According to r²SCAN, Cu₃ReBr₂F₆ (C2/m) has a magnitude of the spin contribution to the rhenium magnetic moment in the presence of SOC of 1.27 Bohr magnetons and a total spin moment M_spin with spin–orbit coupling (SOC) of 1.95 μB per formula unit.